First-principles data

## BiAl2S4 in P4/nnc
HSE06 results
theoretical E$_{gap}$: 3.38 eV

## 1:2 ordered perovskite barium magnesium niobate, Li dopant on a Mg site, at the allowed chemical potentials that minimize its formation energy
r2SCAN with HSE06 band edges results
defect formation enthalpy with the Fermi energy at midgap: -0.22 eV

## MoN$_{2}$ (molybdenum dinitride) in P$\bar{6}$m2, #187
r2SCAN results
lowest zone-center optical phonon frequency (negative if imaginary): 572.1 cm-1
direction-averaged lattice contribution to the thermal conductivity at room temperature: 152.8 W/(m·K)
κ$_{L}$ (⊥ c, 300 K): 143.0 W/(m·K)
isotropic average of the lattice thermal conductivity tensor at room temperature in the absence of isotopic disorder: 208.7 W/(m·K)

## Rb2TlVI6 in R-3
r2SCAN+U+rVV10 shifted to the HSE06 gap results
ordinary refractive index at 589 nm: 2.36
n$_{c}$(589 nm): 2.57